First-principles data

TiSnSSe3 (Pm) by r²SCAN+rVV10 -> volume of the conventional unit cell (Z = 1) 143.1 Å³
Pt2RhSi (Fmmm) by r²SCAN -> conventional cell volume (Z = 8) 454.4 Å³
NiHfSi4 (P2/c) by GGA-PBEsol -> volume of the conventional unit cell (12 atoms) 175.4 Å³
ordered Hf0.5Ti1.5Si (Fmm2) by PET-OMat-S (machine-learned potential) -> conventional cell volume (24 atoms) 395.2 Å³